DFT results

At the DFT (r2SCAN) level, a neutral O vacancy in Li2TaNbO6 [R3] (site 9b at 0.05 0.7 0.28, O-rich) shows an energy of formation with atoms fixed at their unrelaxed positions of 6.80 eV and a Δμ_tot of 0.0 Bohr magnetons. At the r²SCAN+rVV10 level, a neutral Mo vacancy in 3R-MoSSe (Mo-rich conditions) shows an energy of formation with atoms fixed at their unrelaxed positions of 6.78 eV and a Δμ_tot of 0.0 Bohr magnetons. According to DFT (r2SCAN), a neutral Ca vacancy in Ca4Ta2O9 [P-3c1] (site 4d at 1/3 2/3 0.02, Ca-rich) has an energy of formation with atoms fixed at their unrelaxed positions of 11.41 eV. At the DFT (r2SCAN) level, a neutral Bi vacancy in Gd3BiO7 [P-1] (site 1b at 0 0 0.5, Bi-rich) shows an energy of formation with atoms fixed at their unrelaxed positions of 11.29 eV and a Δμ_tot of 1 Bohr magnetons. According to DFT (r2SCAN), a neutral La vacancy in tetragonal LaAlSn intermetallic [No. 109] (La-rich conditions) has an energy of formation with atoms fixed at their unrelaxed positions of 3.78 eV. According to DFT (r2SCAN), a neutral P vacancy in SnP3 [R-3m] (P-rich) has an energy of formation with atoms fixed at their unrelaxed positions of 1.88 eV. According to DFT (r2SCAN), a neutral K vacancy in orthorhombic F2KNO [No. 62] (K-rich conditions) has an energy of formation with atoms fixed at their unrelaxed positions of 7.19 eV and a Δμ_tot of 1 Bohr magnetons. At the r²SCAN+rVV10 level, a neutral F vacancy in NbSbF10 [P-1] (site 2i at 0.48 0.7 0.52, F-rich) shows an energy of formation with atoms fixed at their unrelaxed positions of 4.21 eV and a Δμ_tot of 1 Bohr magnetons. At the DFT (r2SCAN) level, a neutral Zr vacancy in tetragonal Zr3Te (zirconium telluride) [No. 82] (8g site at (0.02, 0.14, 0.23), under Zr-rich conditions) shows an energy of formation with atoms fixed at their unrelaxed positions of 1.47 eV and a Δμ_tot of 0.0 Bohr magnetons. According to DFT (r2SCAN), a neutral B vacancy in orthorhombic Mg2Ru5B4 (magnesium ruthenium boride) [No. 55] (4g site at (0.04, 0.59, 0), under B-rich conditions) has an energy of formation with atoms fixed at their unrelaxed positions of 2.41 eV and a Δμ_tot of 0.0 Bohr magnetons. According to DFT (r2SCAN), a neutral S vacancy in β-LaS2 (Wyckoff position 4c at (0.1, 0.25, 0.66), S-rich limit) has an energy of formation with atoms fixed at their unrelaxed positions of 1.41 eV and a Δμ_tot of 0.0 Bohr magnetons. At the DFT (r2SCAN) level, a neutral Y vacancy in tetragonal YPd2Ge2 (yttrium palladium germanide) [No. 139] (Y-rich conditions) shows an energy of formation with atoms fixed at their unrelaxed positions of 4.26 eV and a Δμ_tot of 0.0 Bohr magnetons. According to r²SCAN+rVV10, a neutral Se vacancy in kawazulite (Bi2SeTe2) (Se-rich conditions) has an energy of formation with atoms fixed at their unrelaxed positions of 2.43 eV and a Δμ_tot of 0.0 Bohr magnetons. At the DFT (r2SCAN) level, a neutral Si vacancy in Mg9Si5 [P63/m] (site 4e at 0 0 0.1, Si-rich) shows an energy of formation with atoms fixed at their unrelaxed positions of 1.57 eV and a Δμ_tot of 0.0 Bohr magnetons. According to DFT (r2SCAN), a neutral O vacancy in rhombohedral Ag2Ta4O11 (silver tantalum oxide) [No. 167] (Wyckoff position 12c at (0, 0, 0.09), O-rich limit) has an energy of formation with atoms fixed at their unrelaxed positions of 5.59 eV and a Δμ_tot of 0.0 Bohr magnetons. According to r²SCAN+rVV10, a neutral O vacancy in CuZrF6·4H2O [P21/c] (site 4e at 0.25 0.62 0.43, O-rich) has an energy of formation with atoms fixed at their unrelaxed positions of 6.90 eV and a Δμ_tot of 0.0 Bohr magnetons.